- hexagonal AlNiU (space group P6̄2m, no. 189): DFT (r2SCAN) minimum nickel–aluminum bond distance d_min 2.53 Å, minimum uranium–nickel bond distance d_min 2.83 Å
- triclinic C₇H₁₃Br₃OTe (space group P1̄, no. 2): r2SCAN+rVV10 minimum tellurium–bromine bond distance d_min 2.64 Å
- Ba4NdMn3O12 (space group R-3m): r2SCAN+U minimum manganese–oxygen bond distance d_min 1.81 Å, minimum neodymium–oxygen bond distance d_min 2.30 Å, minimum barium–oxygen bond distance d_min 2.78 Å
- monoclinic HoLiP₄O₁₂ (space group C2/c, no. 15): DFT (r2SCAN) minimum phosphorus–oxygen bond distance d_min 1.49 Å, minimum lithium–oxygen bond distance d_min 1.96 Å, minimum holmium–oxygen bond distance d_min 2.27 Å
- tetragonal PdIr₂YB (space group P4/mmm, no. 123): DFT (r2SCAN) minimum iridium–boron bond distance d_min 2.09 Å, minimum palladium–boron bond distance d_min 2.15 Å, minimum yttrium–palladium bond distance d_min 2.96 Å
- ScMgGa (space group P63/mmc): DFT (r2SCAN) minimum scandium–gallium bond distance d_min 2.75 Å, Mg–Mg nearest-neighbor distance 2.94 Å
- tetragonal IrNi₃Sc₂Si₄ (space group P4̄m2, no. 115): DFT (r2SCAN) minimum nickel–silicon bond distance d_min 2.21 Å, minimum iridium–silicon bond distance d_min 2.35 Å, minimum scandium–nickel bond distance d_min 2.91 Å
- BaCuCo2F8 (space group P-1): r2SCAN+U minimum copper–fluorine bond distance d_min 1.91 Å, minimum cobalt–fluorine bond distance d_min 1.95 Å, minimum barium–fluorine bond distance d_min 2.62 Å
- NiB (space group Pnma): DFT (r2SCAN) B–B nearest-neighbor distance 1.78 Å, minimum nickel–boron bond distance d_min 2.12 Å
- monoclinic HfCaNa₂S₄ (space group P2/m, no. 10): DFT (r2SCAN) minimum hafnium–sulfur bond distance d_min 2.53 Å, minimum calcium–sulfur bond distance d_min 2.77 Å, minimum sodium–sulfur bond distance d_min 2.80 Å
- LaMgAuAl2 (space group Imm2): DFT (r2SCAN) minimum gold–aluminum bond distance d_min 2.51 Å, minimum magnesium–gold bond distance d_min 2.64 Å, minimum lanthanum–aluminum bond distance d_min 3.32 Å
- monoclinic In₅CuS₈ (space group C2, no. 5): DFT (r2SCAN) minimum copper–sulfur bond distance d_min 2.31 Å, minimum indium–sulfur bond distance d_min 2.44 Å
- C15H10Br4N2 (space group P-1): r2SCAN+rVV10 minimum carbon–hydrogen bond distance d_min 1.08 Å, N–N nearest-neighbor distance 1.13 Å, minimum carbon–nitrogen bond distance d_min 1.31 Å, C–C nearest-neighbor distance 1.38 Å, minimum carbon–bromine bond distance d_min 1.90 Å
- triclinic PdC₈O₂N₂H₁₀I₂ (space group P1̄, no. 2): r2SCAN+rVV10 minimum hydrogen–carbon bond distance d_min 1.08 Å, minimum nitrogen–carbon bond distance d_min 1.33 Å, minimum carbon–oxygen bond distance d_min 1.34 Å, minimum palladium–carbon bond distance d_min 2.01 Å, minimum palladium–iodine bond distance d_min 2.62 Å
- tetragonal Ir₄RhNi (space group P4/mmm, no. 123): DFT (r2SCAN) minimum nickel–iridium bond distance d_min 2.59 Å, Ir–Ir nearest-neighbor distance 2.68 Å, Rh–Rh nearest-neighbor distance 2.70 Å
- tetragonal Al₃Zn₄AuLa₂ (space group P4̄m2, no. 115): DFT (r2SCAN) minimum zinc–aluminum bond distance d_min 2.51 Å, minimum gold–zinc bond distance d_min 2.61 Å, minimum lanthanum–aluminum bond distance d_min 3.31 Å
- NbSe2Br2 (space group P-1): r2SCAN+rVV10 Se–Se nearest-neighbor distance 2.28 Å, minimum niobium–selenium bond distance d_min 2.61 Å, minimum niobium–bromine bond distance d_min 2.76 Å
- rhombohedral Bi₂CdCs₄ (space group R3̄m, no. 166): r2SCAN+rVV10 minimum cadmium–bismuth bond distance d_min 2.73 Å, minimum cesium–bismuth bond distance d_min 3.82 Å, minimum cesium–cadmium bond distance d_min 4.04 Å
- orthorhombic Sn₄Au₇Ca₃ (space group Imm2, no. 44): DFT (r2SCAN) minimum gold–tin bond distance d_min 2.68 Å, Au–Au nearest-neighbor distance 2.87 Å, minimum calcium–gold bond distance d_min 3.08 Å
- tetragonal Ru₅MnY₂B₂ (space group P4/mbm, no. 127): DFT (r2SCAN) minimum ruthenium–boron bond distance d_min 2.23 Å, minimum manganese–ruthenium bond distance d_min 2.67 Å, minimum yttrium–boron bond distance d_min 2.71 Å
- triclinic CuNa₂Si₄O₁₀ (space group P1̄, no. 2): r2SCAN+U minimum silicon–oxygen bond distance d_min 1.58 Å, minimum copper–oxygen bond distance d_min 1.94 Å, minimum sodium–oxygen bond distance d_min 2.33 Å
- LaCu2Zn (space group P63/mmc): DFT (r2SCAN) minimum copper–zinc bond distance d_min 2.52 Å, minimum lanthanum–copper bond distance d_min 2.88 Å
- Ni₃Mo₂Si Laves phase: DFT (r2SCAN) Ni–Ni nearest-neighbor distance 2.32 Å, minimum nickel–silicon bond distance d_min 2.33 Å, minimum molybdenum–nickel bond distance d_min 2.71 Å
- triclinic CoCeCl₆ (space group P1̄, no. 2): r2SCAN+U+rVV10 minimum cobalt–chlorine bond distance d_min 2.44 Å, minimum cerium–chlorine bond distance d_min 2.61 Å
- tetragonal AmFr₂O₄ (space group I4/mmm, no. 139): DFT (r2SCAN) minimum americium–oxygen bond distance d_min 1.87 Å, minimum francium–oxygen bond distance d_min 3.16 Å
- hexagonal SnNi₃La₃ (space group P6₃/m, no. 176): DFT (r2SCAN) Ni–Ni nearest-neighbor distance 2.43 Å, minimum lanthanum–nickel bond distance d_min 2.85 Å, minimum lanthanum–tin bond distance d_min 3.49 Å
- triclinic C₁₈H₂₈Br₂ (space group P1̄, no. 2): r2SCAN+rVV10 minimum carbon–hydrogen bond distance d_min 1.08 Å, C–C nearest-neighbor distance 1.39 Å, minimum carbon–bromine bond distance d_min 1.90 Å
- rhombohedral GaPdCa₂ (space group R3m, no. 160): r2SCAN+rVV10 minimum palladium–gallium bond distance d_min 2.50 Å, minimum calcium–gallium bond distance d_min 3.10 Å, minimum calcium–palladium bond distance d_min 3.10 Å
- tetragonal ZnMgGeO₄ (space group P4₁22, no. 91): DFT (r2SCAN) minimum germanium–oxygen bond distance d_min 1.78 Å, minimum magnesium–oxygen bond distance d_min 2.06 Å, minimum zinc–oxygen bond distance d_min 2.09 Å
- orthorhombic AlGa₆Zn (space group Amm2, no. 38): DFT (r2SCAN) minimum zinc–gallium bond distance d_min 2.64 Å, minimum gallium–aluminum bond distance d_min 2.69 Å, Ga–Ga nearest-neighbor distance 2.69 Å
- cubic PdPbRb₂Br₆ (space group Fm3̄m, no. 225): r2SCAN+rVV10 minimum palladium–bromine bond distance d_min 2.62 Å, minimum lead–bromine bond distance d_min 2.90 Å, minimum rubidium–bromine bond distance d_min 3.90 Å
- Na5Cu3(PO4)4 (space group P-1): DFT (r2SCAN) minimum phosphorus–oxygen bond distance d_min 1.50 Å, minimum copper–oxygen bond distance d_min 1.90 Å, minimum sodium–oxygen bond distance d_min 2.22 Å